At the PBEsol level, TaScC<sub>2</sub> in R-3m shows a conventional cell volume (hexagonal axes) of 137.2 Å³, a number of atoms in the cell of 12 and a volume per atom of 11.43 Å³.